DFT results

We ran DFT-HSE06 on a MnNiSe<sub>2</sub>(10-11) slab (P-3m1) (terminated by half a plane of Ni, with Se beneath, from the bulk band edges) and found that its surface electron affinity is 4.33 eV.

When an AlLaH<sub>6</sub>(11-20) slab (R-3m) (terminated by 2 H, with LaAlH<sub>2</sub> beneath, from the bulk band edges) is calculated with DFT-HSE06, the surface electron affinity is 3.00 eV.

When a sheet of InBr3 is calculated with HLE17, the electron affinity is 5.65 eV.

We ran DFT-HSE06 on an AlZn<sub>2</sub>AgSe<sub>4</sub>(001) slab (I-42m) (terminated by half a plane of Zn, with 2 Se beneath, from the bulk band edges) and found that its surface electron affinity is 3.83 eV.

We ran DFT-r2SCAN on a Nb<sub>2</sub>Mg<sub>2</sub>O<sub>7</sub>(110) slab (C2/m) (O-terminated, with O and Mg beneath, from the bulk band edges) and found that its surface electron affinity is 4.09 eV.

When the (100) surface of Ba3Zr2S7 (I4/mmm) (ending in Ba3Zr2S7 over Ba3Zr2S7, from the bulk band edges) is calculated with DFT-HSE06, the surface electron affinity is 4.03 eV.

We ran DFT-HSE06 on the (10-10) surface of Mg3BN3 (P63/mmc) (ending in Mg2N over Mg2B2N4, from the bulk band edges) and found that its surface electron affinity is 1.99 eV.

We ran DFT-HSE06 on an antifluorite PtK<sub>2</sub>Cl<sub>6</sub>(331) slab (Fm-3m) (terminated by 2 Cl (out of KCl<sub>3</sub>), with KCl (out of KCl<sub>3</sub>) and Pt beneath, from the bulk band edges) and found that its surface electron affinity is 5.04 eV.